Compound; Method; Remark; Vibrational thermal conductivity at 300 K [W/(m K)]
melt-quenched amorphous Zr0.73Co0.27; r2SCAN; "a learned potential made the glass; this method failed its lab check"; 0.61